DFT results

Calculations on Al (111) [Fm3̄m]/Al₂TiO₅ (011) [Cmcm] with r²SCAN+rVV10 (remark: this method failed a lab check: work of separation) yield a work of interfacial separation of 0.462 J/m2. With r²SCAN+rVV10, we obtain for PbS (100) [Fm3̄m]/SrTe (100) [Fm3̄m] a work of interfacial separation of 0.44 J/m2, a closest atomic contact across the interface of 3.15 Å and an interfacial dipole shift of 0.25 eV. With r²SCAN+rVV10, we obtain for P-3m1 SiTe2(01-11) on Pmc21 AlGaN2(100) [wurtzite (11-20)] (remark: this method failed a lab check: work of separation) a work of interfacial separation of 1.29 J/m2. Calculations on AlInP₂ (100) [P4̄m2] [zincblende (110)]/TaBO₄ (100) [I4₁/amd] with r²SCAN+rVV10 yield a work of interfacial separation of 1.60 J/m2, a closest atomic contact across the interface of 1.80 Å and an interfacial dipole shift of 0.197 eV. With r²SCAN+rVV10, we obtain for P6/mmm YSi2(11-20) on R-3m KErS2(0001) (remark: this method failed a lab check: work of separation) a work of interfacial separation of 0.44 J/m2. With r²SCAN+rVV10, we obtain for SrPd₅ (0001) [P6/mmm]/NiSi₂ (110) [Fm3̄m] a work of interfacial separation of 3.63 J/m2, a closest atomic contact across the interface of 2.28 Å and a contact potential difference Φ(SrPd₅) − Φ(NiSi₂) of 0.379 eV. Calculations on a Ni (111) coating on WO₃ (1̄01) with r²SCAN+rVV10 (remark: this method failed a lab check: a work of adhesion's change between two substrates) yield a work of separation (WoS) of 0.96 J/m2, a work of adhesion (capped at twice the metal surface energy) of 0.96 J/m2 and an equilibrium contact angle of 128 °. Calculations on LaGaO₃ (001) [Pnma]/GdScO₃ (100) [Pnma] with r²SCAN+rVV10 yield a work of interfacial separation of 3.06 J/m2, a closest atomic contact across the interface of 1.97 Å and an interfacial dipole shift of 0.223 eV. With r²SCAN+rVV10, we obtain for TaNi₃ (001) [Pmmn]/Ni (111) [Fm3̄m] a work of interfacial separation of 4.72 J/m2, a closest atomic contact across the interface of 2.36 Å and a contact potential difference Φ(TaNi₃) − Φ(Ni) of 0.02 eV. Calculations on ScAl₃ (110) [Pm3̄m]/W₅Si₃ (110) [I4/mcm] with r²SCAN+rVV10 yield a work of interfacial separation of 3.34 J/m2, a closest atomic contact across the interface of 2.44 Å and a contact potential difference Φ(ScAl₃) − Φ(W₅Si₃) of -0.613 eV. Calculations on NiSi₂ (111) [Fm3̄m]/BaAg₅ (0001) [P6/mmm], fit 2 with r²SCAN+rVV10 yield a work of interfacial separation of 1.94 J/m2, a closest atomic contact across the interface of 2.44 Å and a contact potential difference Φ(NiSi₂) − Φ(BaAg₅) of 0.636 eV. Calculations on Zn₂PN₃ (100) [Cmc2₁]/Si₂N₂O (110) [Cmc2₁] with r²SCAN+rVV10 yield a work of interfacial separation of 2.88 J/m2, a closest atomic contact across the interface of 1.78 Å and an interfacial dipole shift of -1.35 eV. With r²SCAN+rVV10, we obtain for TaIr₃ (111) [Pm3̄m]/Pd (111) [Fm3̄m] a work of interfacial separation of 4.98 J/m2, a closest atomic contact across the interface of 2.71 Å and a contact potential difference Φ(TaIr₃) − Φ(Pd) of 0.0913 eV. Calculations on Bi₂O₃ (101̄) [P2₁/c]/Ge₄As₂Te₇ (0001) [R3̄m] with r²SCAN+rVV10 yield a work of interfacial separation of 0.25 J/m2, a closest atomic contact across the interface of 3.18 Å and an interfacial dipole shift of -0.22 eV. With r²SCAN+rVV10, we obtain for Pnma Ni2Si(001) on Pm-3n Mo3Ge(100) a work of interfacial separation of 4.49 J/m2, a closest atomic contact across the interface of 2.29 Å and a contact potential difference Φ(Ni₂Si) − Φ(Mo₃Ge) of 0.658 eV. Calculations on Mo₃B₂ (201) [P4/mbm]/ThSe₂ (101) [Pnma] with r²SCAN+rVV10 (remark: this method failed a lab check: work of separation) yield a work of interfacial separation of 1.69 J/m2. With r²SCAN+rVV10, we obtain for Nb₃B₄ (001) [Immm]/Co₂FeGa (111) [Fm3̄m] a work of interfacial separation of 5.26 J/m2, a closest atomic contact across the interface of 2.20 Å and a contact potential difference Φ(Nb₃B₄) − Φ(Co₂FeGa) of -0.0550 eV. Calculations on Ni₃P (110) [I4̄]/Ru (101̄0) [P6₃/mmc] with r²SCAN+rVV10 yield a work of interfacial separation of 4.23 J/m2, a closest atomic contact across the interface of 2.25 Å and a contact potential difference Φ(Ni₃P) − Φ(Ru) of 0.00404 eV. With r²SCAN+rVV10, we obtain for Cu₂SnTe₃ (010) [Imm2]/InN (112̄0) [P6₃mc] (remark: this method failed a lab check: work of separation) a work of interfacial separation of 0.959 J/m2. With r²SCAN+rVV10, we obtain for I4/mmm In(001) on Im-3m K(100), fit 2 a work of interfacial separation of 0.821 J/m2, a closest atomic contact across the interface of 3.49 Å and a contact potential difference Φ(In) − Φ(K) of 1.88 eV. Calculations on a V (110) coating on YAlO₃ (001) with r²SCAN+rVV10 (remark: this method failed a lab check: a work of adhesion's change between two substrates) yield a work of separation (WoS) of 2.57 J/m2, a work of adhesion (capped at twice the metal surface energy) of 2.57 J/m2 and an equilibrium contact angle of 96.9 °. With r²SCAN+rVV10, we obtain for ZrSiS (001) [P4/nmm]/PrHg (100) [Pm3̄m] a work of interfacial separation of 1.88 J/m2, a closest atomic contact across the interface of 2.84 Å and a contact potential difference Φ(ZrSiS) − Φ(PrHg) of 1.60 eV. Calculations on RuAl(110) on Hf-ended SrHfO3(101) (orthorhombic perovskite structure) with r²SCAN+rVV10 (remark: this method failed a lab check: a work of adhesion's change between two substrates) yield a work of separation (WoS) of 1.68 J/m2, a work of adhesion (capped at twice the metal surface energy) of 1.68 J/m2 and an equilibrium contact angle of 112 °. Calculations on Co₂MnSi (111) [Fm3̄m]/Bi₂GeTe₄ (0001) [R3̄m] with r²SCAN+rVV10 (remark: this method failed a lab check: work of separation) yield a work of interfacial separation of 1.89 J/m2.